With DFT (PBEsol), we obtain for Al2CuPt2CoTi2 [P-4m2, no. 115] (remark: not the ground state) a cell volume (Z = 1) of 111.5 Å³.
With r2SCAN meta-GGA, we obtain for In4SiF8 [P-1, no. 2] a cell volume of 219.4 Å³ and a number of atoms in the cell of 13.